According to DFT (PBEsol), Zn2CaSb2 in P-3m1, #164 (-1% biaxial strain in the (0001) plane) has a density of states within about 0.2 eV of the Fermi level of 0.037 states/eV per atom, an energy relative to the unstrained cell of 1.624 meV/atom and a mean in-plane stress, positive in tension of -1.098 GPa.
At the DFT (PBEsol) level, YBa2AsO6 in Fm-3m, #225 shows an energy of formation of -2.70 eV per atom.